Calculated properties

- orthorhombic CdTiO₃ (cadmium metatitanate) (Pmc2₁): r2SCAN meta-GGA (remark: signs depend on the cell's orientation) second-harmonic coefficient (d33) 19.4 pm/V, second-harmonic coefficient (d32) 7.79 pm/V, second-harmonic coefficient (d31) 6.39 pm/V